Simulation summary

We ran rev-vdW-DF2 on neutral silicon on the tellurium site (Si_Te) (site 2 of 2) in S2SiTe3Y6 (C2/m) (36-atom supercell) and found that its electronic DOS in a window of about ±0.4 eV centered on the Fermi energy is 0.363 states/eV per atom.

When a substitutional phosphorus impurity at the antimony site (P_Sb) in Bi2SbZr4 (I-42d) (1 out of 4) is calculated with DFT-r2SCAN, the electronic DOS in a window of about ±0.4 eV centered on the Fermi energy is 0.690 states/eV per atom.

When B19 PdTi (shear strain of +2.25% between the [001] and [100] directions) is calculated with DFT-r2SCAN, the lowest zone-center optical phonon frequency (negative if imaginary) is 78.72 cm^-1.

When CrKS4Sn (Pm) is calculated with DFT-r2SCAN, the one-dimensional r.m.s. amplitude of vibration of potassium atoms at 298 K is 0.177 Å, the one-dimensional r.m.s. amplitude of vibration of chromium atoms at 298 K is 0.088 Å, the one-dimensional r.m.s. amplitude of vibration of tin atoms at 298 K is 0.097 Å and the one-dimensional r.m.s. amplitude of vibration of sulfur atoms at 298 K is 0.097 Å.

We ran DFT-r2SCAN on AgGaHf (P-6m2) and found that its lowest zone-center optical phonon frequency (negative if imaginary) is 85.24 cm^-1.

When S4Sc4Se (C2/m) is calculated with DFT-r2SCAN, the optical absorption per unit volume of a small spherical particle in water between 400 and 700 nm is 6.7 μm²/μm³ and the optical absorption per unit volume of a small spherical particle in water between 700 and 1350 nm is 24 μm²/μm³.

When Mn2Te6Tl3U (C2/m) is calculated with r2SCAN+rVV10, the shortest Mn–Te bond length is 2.92 Å, the shortest U–Te bond length is 3.01 Å and the shortest Tl–Te bond length is 3.35 Å.

When Cs4P2Zn (R-3m) is calculated with r2SCAN+rVV10, the E above hull is 0.0 meV/atom, the E_coh is 2.23 eV atom⁻¹ and the D_calc is 3.74 g/cm³.

When ScIn2CrS6 (R3) is calculated with r2SCAN and PBEsol+U, the static k value is 20.7.

We ran r2SCAN+SOC on Ba3Cu2Rb2S10Sb2 (C2/m) (remark: The undoped crystal's own electrons and holes change the coefficient by 10 μV/K or more up to 10¹⁸ per cm³ at 900 K, and the second set's often at heavier doping and lower temperature too. Those values hang on the gap, and on giving electrons and holes the same relaxation time. r2SCAN usually makes a gap too narrow) and found that its undoped Seebeck coefficient at 900 K is -328 μV K⁻¹.

We ran r2SCAN+rVV10 on melt-quenched amorphous Bi-Ta-W-O (cation ratio Bi:Ta:W = 65:22:13) (remark: a learned potential made the glass) and found that its material density is 8.277 g/cm³, its Young's modulus is 52.224 GPa, its mean cationic coordination number ⟨CN⟩ is 5.609, its avg. bond length is 2.194 Å and its formation energy E_f is -1.976 eV atom⁻¹.

When the interface between cobalt (0001) and calcium fluoride (111) is calculated with r2SCAN+rVV10 (remark: this method failed a lab check: a work of adhesion's change between two substrates), the work of separation (WoS) is 0.490 J m⁻², the interfacial work of adhesion (bounded above by 2γ of the metal) is 0.493 J m⁻² and the contact angle is 144 deg.

We ran r2SCAN with HSE06 band edges on an antimony self-interstitial (Sb_i) in HoLi3Sb2 (P-3m1) (at the defect's most favorable μ limit) (remark: further charges may be stable) and found that its defect formation energy of the 0 charge state for E_F at the valence band edge is 3.48 eV and its defect formation energy of the -1 charge state for E_F at the valence band edge is 3.49 eV.

When Ga2Mg2Pt3 (R-3m) is calculated with DFT-r2SCAN, the V_zz(Mg) is -1.42 ×10²¹ V/m², the asymmetry parameter η of the Mg EFG tensor is 0.00, the Mg NQCC (absolute value) is 6.85 MHz, the highest ν_NQR(Mg) is 2.06 MHz, the V_zz(Ga) is 7.84 ×10²¹ V/m² and the asymmetry parameter η of the Ga EFG tensor is 0.00.

We ran DFT-r2SCAN on ScNbO4 (Pnc2) and found that its B/G is 2.40, its longitudinal speed of sound is 7.39 km/s, its S-wave velocity V_S is 3.83 km/s, its mean acoustic wave velocity is 4.28 km/s, its Debye characteristic temperature is 562 K and its minimum lattice contribution to the thermal conductivity is 1.6 W/(m·K).

We ran DFT-HSE06 on a substitutional carbon impurity at the yttrium site (C_Y) in C-type O3Y2 (Wyckoff position 24d at (0.28, 0, 0.25)) and found that its transition level (+1/-1) above E_v is 3.68 eV, its transition level (+1/-1) below E_c is 1.98 eV, its double acceptor level (-1/-2) above E_v is 5.18 eV, its double acceptor level (-1/-2) below E_c is 0.47 eV, its triple acceptor level (-2/-3) above E_v is 5.20 eV and its triple acceptor level (-2/-3) below E_c is 0.45 eV.

We ran DFT-PBEsol on CuIr3 (P4/mmm) and found that its lowest zone-center optical phonon frequency (negative if imaginary) is 110.3 cm^-1, its basal-plane ρ_e-ph at room temperature is 5.534 μΩ cm, its c-axis electron-phonon resistivity at room temperature is 6.482 μΩ cm, its electron-phonon coupling constant λ is 0.230 and its electron MFP at room temperature is 11.83 nm.

When As4Ga5Sb (R3m) is calculated with MGGAC, the computed direct gap E_g,dir is 0.970 eV.

We ran r2SCAN+rVV10 on a film of gold(I) iodide (001) on lead zirconate (001) and found that its work of interfacial separation is 0.388 J m⁻², its closest atomic contact across the interface is 3.09 Å and its interfacial dipole energy is -0.0570 eV.

We ran DFT-r2SCAN on NiSi0.5Ge0.5(010)/Si0.5Ge0.5(001), Cl interstitial at the interface (0.81 x 10^14 cm^-2) (remark: an idealized interface; this method failed its lab check) and found that its E(solute at interface) − E(solute in bulk Si0.5Ge0.5) is -1.45 eV, its E(solute at interface) − E(solute in bulk NiSi0.5Ge0.5) is -2.89 eV and its n-SBH shift relative to the undoped interface is -0.08 eV.

When a substitutional beryllium impurity at the silicon site (Be_Si) in melt-quenched amorphous SiO2 is calculated with DFT-HSE06 (remark: this method failed its lab check; a learned potential made the glass; HSE06 spreads holes too much in silica), the standard deviation of the (0/-1) charge transition level above the VBM across sites is 0.35 eV and the standard deviation of the (-1/-2) charge transition level above the VBM across sites is 0.17 eV.

When Ba2In17 (R-3m) is calculated with DFT-r2SCAN, the real relative permittivity (n² − k²) at 633 nm is -30 and the imaginary part of the relative permittivity at 633 nm is 24.

We ran DFT-r2SCAN on AlB2Ni5Zn2 (P4/mbm) and found that its atomic volume is 10.4 A^3/atom.

We ran r2SCAN+SOC on IrRu4(10-11) (R-3m) (6.9 Å thick film) (remark: doubtful: it includes the strain energy of another functional's geometry) and found that its surface energy σ is 3.15 J m⁻².

When Pt2Si3Y2 (Cmcm) is calculated with DFT-r2SCAN, the computed band gap is 0.00 eV.

When Mg2Ti3 (R-3m) (-2.4% biaxial strain parallel to (0001)) is calculated with WC, the electronic DOS in a window of about ±0.2 eV centered on the Fermi energy is 1.266 states/eV per atom, the spin polarization near the Fermi level is 4.18 % and the maximum local spin moment is 0.712 Bohr magnetons.

We ran r2SCAN+rVV10 on C8H8Cl2CuN4O8 (C2/c) and found that its B/G is 2.09, its longitudinal speed of sound is 4.76 km/s, its S-wave velocity V_S is 2.57 km/s, its mean acoustic wave velocity is 2.87 km/s, its Debye characteristic temperature is 393 K and its minimum lattice contribution to the thermal conductivity is 1.2 W/(m·K).

We ran PBEsol+DMFT on AgAl3Cu2O6 (C2/m) and found that its max. long-lived d moment (PM state) is 0.000 Bohr magnetons and its instantaneous d-shell moment (maximum over sites) is 0.330 Bohr magnetons.

We ran r2SCAN with HSE06 band edges on a substitutional carbon impurity at the nitrogen site (C_N) in Ba3N2OZn (P4/mmm) and found that its PL FWHM (300 K, hole capture, initial charge -1) is 0.39 eV.

We ran r2SCAN+rVV10 on Br6SbY (C2) and found that its shortest Y–Br bond length is 2.80 Å and its shortest Sb–Br bond length is 2.81 Å.

When Ge4HfN8Si (R3m) is calculated with SCAN+rVV10, the computed band gap is 1.90 eV.

We ran DFT-r2SCAN on Au4Cs3K (Pmmm) and found that its E above hull is 26 meV/atom, its E_coh is 2.41 eV atom⁻¹, its D_calc is 6.88 g/cm³ and its formation energy per atom including spin-orbit coupling is -0.273 eV atom⁻¹.